{"compound": "ordered Ga0.5Al0.5Te0.125Se0.875", "space_group": "P3m1, #156", "system": "(0001) in-plane biaxial strain of -0.75%", "method": "r²SCAN+D3(BJ)", "mean electron effective mass [electron masses]": 0.59}
{"compound": "ordered Zr2Ge0.5Si0.5", "space_group": "I422, #97", "method": "LDA (VWN)", "density of states within about 0.2 eV of the Fermi level [states/eV per atom]": 0.516}
{"compound": "AgBS2", "space_group": "R3c, #161", "system": "T/K = 300", "method": "r²SCAN", "lattice thermal conductivity [W/(m K)]": 0.46, "isotopically pure lattice thermal conductivity [W/(m K)]": 0.46, "lattice thermal conductivity in 100 nm grains [W/(m K)]": 0.42, "lattice thermal diffusivity [mm²/s]": 0.30, "isochoric heat capacity [MJ/(m³ K)]": 1.55}
{"compound": "CaV4O4(PO4)4", "space_group": "P-1, #2", "method": "r²SCAN+U", "mean electron effective mass [electron masses]": 3.00}
{"compound": "W2SnSeS4Te", "space_group": "Cm, #8", "method": "r²SCAN+rVV10", "density [g/cm³]": 6.867, "mean distance to the nearest neighbour [Å]": 2.488, "lattice constant a [Å]": 17.14, "lattice constant b [Å]": 3.361, "lattice constant c [Å]": 7.264, "β of the conventional cell [°]": 108.3}
{"compound": "rucklidgeite (PbBi2Te4)", "space_group": "R-3m", "method": "r²SCAN+rVV10 shifted to the HSE06 gap", "refractive index at 589 nm (across c)": 7.17, "refractive index at 589 nm (along c)": 8.40}
{"compound": "Cu2GeTe0.733Se2.267", "space_group": "Imm2", "system": "random alloy", "method": "r²SCAN+rVV10", "formation energy [eV per atom]": -0.23}
{"compound": "Pt2Cu3", "space_group": "R-3m", "system": "(0001) surface", "method": "RPA, on RPBE's structures", "adsorption energy of CO in the RPA [eV]": -0.74}
{"compound": "KMoO2(AsO4)", "space_group": "Pnma", "method": "r²SCAN shifted to the HSE06 gap", "refractive index at long wavelengths": 1.92, "electronic permittivity": 3.70, "refractive index at 589 nm": 1.97, "birefringence at long wavelengths": 0.121, "birefringence at 589 nm": 0.127, "Abbe number": 27}
{"compound": "InSb2Se", "system": "sheet, bilayer, parallel stacking, Sb over Se", "method": "rVV10", "density of states within about 0.2 eV of the Fermi level [states/eV per atom]": 0.439, "binding energy of the two layers [J/m²]": 0.409}
{"compound": "intermetallic Ag5Sn", "space_group": "C2, #5", "method": "HSE", "theoretical band gap [eV]": 0.00}
{"compound": "strontium hafnium oxide (Sr2Hf7O16)", "space_group": "R-3, #148", "method": "r²SCAN", "energy above hull [meV/atom]": 4, "cohesive energy [eV/atom]": 7.48, "density [g/cm³]": 8.92, "formation energy with spin-orbit coupling [eV/atom]": -3.734}
{"compound": "HfTaNi4Si4", "space_group": "Cmmm", "method": "MS0", "density of states within about 0.4 eV of the Fermi level [states/eV per atom]": 0.523, "energy of mixing from HfNi2Si2 and TaNi2Si2 in the I4/mmm structure [meV/atom]": 5.972}
{"compound": "amorphous (SiO2)0.974(Al2O3)0.026", "method": "a learned potential", "density [g/cm³]": 2.218, "number density [atoms/nm³]": 66.642, "mean coordination of the cations": 3.993}
{"compound": "Cu3SiSe4", "space_group": "I-42m, #121", "method": "r²SCAN", "formation energy [eV per atom]": -0.36}
{"compound": "Y2CuSi3", "space_group": "P-6m2", "system": "spin-orbit: if heavy", "method": "r²SCAN with the coupling to phonons", "Sommerfeld coefficient γ in r2SCAN, with any correction for spin-orbit coupling [mJ/(mol K²)]": 8.20}
{"compound": "intermetallic WNi4", "space_group": "I4/m, #87", "system": "-1.2% [110] uniaxial strain", "method": "PET-OMAD-S (machine-learned potential)", "lowest optical phonon at the zone centre (negative if imaginary) [cm⁻¹]": 174.7}
{"compound": "3C-AlN", "system": "holes", "method": "r²SCAN + SOC", "highest power factor over relaxation time (300 K) [×10¹⁰ W/(m K² s)]": 47, "highest power factor over relaxation time (600 K) [×10¹⁰ W/(m K² s)]": 98, "highest power factor over relaxation time (900 K) [×10¹⁰ W/(m K² s)]": 140}
{"compound": "lanthanum nickel manganese oxide (La4NiMn3O12)", "space_group": "R-3, #148", "method": "r²SCAN+U", "theoretical band gap [eV]": 0.66}
{"compound": "AuCu3-type PuAl3", "system": "(001) in-plane biaxial strain of +3%", "method": "r²SCAN", "density of states within about 0.4 eV of the Fermi level [states/eV per atom]": 0.963, "highest zone-centre vibration of the computed cell [cm⁻¹]": 275.2, "energy relative to the unstrained cell [meV/atom]": 14.37, "mean in-plane stress, positive in tension [GPa]": 4.234}
{"compound": "6H-SiC (0001) covered by Ni3Sb", "method": "r²SCAN with HSE06 band edges", "remark": "this method failed its lab check", "electron barrier [eV]": 1.08, "hole barrier [eV]": 1.83}
{"compound": "ReB2 (10−10) (rhenium diboride type) with an Ir (111) overlayer", "method": "r²SCAN+rVV10", "work of separation [J/m²]": 5.01, "work of adhesion (at most twice the metal's surface energy) [J/m²]": 5.01, "contact angle [degrees]": 44, "spacing [Å]": 1.97}
{"compound": "2D heterostructure InOCl/WSe2", "method": "HSE06 with r²SCAN's spin-orbit shift", "theoretical lower sheet's gap [eV]": 1.72, "theoretical upper sheet's gap [eV]": 4.25}
{"compound": "barium copper titanium sulfide (BaCuTiS3)", "space_group": "Cmcm, #63", "method": "r²SCAN shifted to the HSE06 gap", "refractive index at 589 nm (along a)": 2.96, "refractive index at 589 nm (along b)": 2.55, "refractive index at 589 nm (along c)": 3.32}